Simulation summary

r²SCAN+rVV10 gives Ba3Au4Sb2 in C2/m an average Bader volume per Ba atom of 26.9 Å^3, an average Bader volume per Au atom of 29.9 Å^3 and an average Bader volume per Sb atom of 33.7 Å^3.
r²SCAN+rVV10 predicts that Ti3O5(OH)2 in C2/m has an average Bader volume per Ti atom of 7.1 Å^3, an average Bader volume per O atom of 15.2 Å^3 and an average Bader volume per H atom of 2.0 Å^3.
r2SCAN predicts that Ni12Sn3As in P4/mmm has an average Bader volume per Ni atom of 11.4 Å^3, an average Bader volume per Sn atom of 14.7 Å^3 and an average Bader volume per As atom of 14.1 Å^3.
r2SCAN gives AlPtScSi in C2/m, no. 12 an average Bader volume per Sc atom of 11.1 Å^3, an average Bader volume per Pt atom of 27.9 Å^3, an average Bader volume per Al atom of 11.0 Å^3 and an average Bader volume per Si atom of 15.4 Å^3.
r²SCAN+U gives ZnCrSF5 in P1 an average Bader volume per Zn atom of 11.3 Å^3, an average Bader volume per Cr atom of 7.5 Å^3, an average Bader volume per S atom of 23.7 Å^3 and an average Bader volume per F atom of 14.4 Å^3.
r2SCAN predicts that ZnPtCa$_{2}$ in P4/mmm, no. 123 has an average Bader volume per Ca atom of 13.8 Å^3, an average Bader volume per Pt atom of 32.2 Å^3 and an average Bader volume per Zn atom of 29.9 Å^3.
r2SCAN gives Nb$_{3}$Cs$_{4}$Si$_{4}$O$_{17}$ in C2/m, no. 12 an average Bader volume per Cs atom of 32.7 Å^3, an average Bader volume per Nb atom of 9.6 Å^3, an average Bader volume per Si atom of 2.8 Å^3 and an average Bader volume per O atom of 15.5 Å^3.
r²SCAN+U predicts that CoLi$_{3}$Na$_{3}$F$_{8}$ in C2/m, no. 12 has an average Bader volume per Na atom of 7.6 Å^3, an average Bader volume per Li atom of 3.1 Å^3, an average Bader volume per Co atom of 8.8 Å^3 and an average Bader volume per F atom of 15.2 Å^3.
r2SCAN gives Ba$_{3}$B$_{2}$O$_{6}$ in C2/m, no. 12 an average Bader volume per Ba atom of 24.0 Å^3, an average Bader volume per B atom of 1.7 Å^3 and an average Bader volume per O atom of 16.2 Å^3.
r²SCAN+rVV10 gives Ga$_{2}$PoSe$_{2}$ in I4$_{1}$md, no. 109 an average Bader volume per Ga atom of 16.0 Å^3, an average Bader volume per Po atom of 48.0 Å^3 and an average Bader volume per Se atom of 31.7 Å^3.
r²SCAN+rVV10 gives Sr$_{6}$Te$_{3}$SeS$_{2}$ in C2/m, no. 12 an average Bader volume per Sr atom of 19.9 Å^3, an average Bader volume per Te atom of 50.0 Å^3, an average Bader volume per Se atom of 42.3 Å^3 and an average Bader volume per S atom of 38.6 Å^3.
r2SCAN predicts that Zn$_{3}$AgTi$_{2}$ in P4/mmm, no. 123 has an average Bader volume per Ti atom of 12.3 Å^3, an average Bader volume per Ag atom of 17.3 Å^3 and an average Bader volume per Zn atom of 16.9 Å^3.
r2SCAN predicts that LuPd2Si2 in I4/mmm has an average Bader volume per Lu atom of 14.7 Å^3, an average Bader volume per Pd atom of 18.5 Å^3 and an average Bader volume per Si atom of 15.4 Å^3.
r²SCAN+rVV10 predicts that scheelite-type NH$_{4}$ReO$_{4}$ has an average Bader volume per N atom of 15.6 Å^3, an average Bader volume per H atom of 2.5 Å^3, an average Bader volume per Re atom of 11.0 Å^3 and an average Bader volume per O atom of 17.5 Å^3.
r2SCAN predicts that TaNb2Ru in P4/mmm has an average Bader volume per Ta atom of 17.1 Å^3, an average Bader volume per Nb atom of 15.0 Å^3 and an average Bader volume per Ru atom of 19.9 Å^3.
r2SCAN gives NiPd4Au2 in Cmmm an average Bader volume per Ni atom of 10.5 Å^3, an average Bader volume per Pd atom of 15.2 Å^3 and an average Bader volume per Au atom of 18.0 Å^3.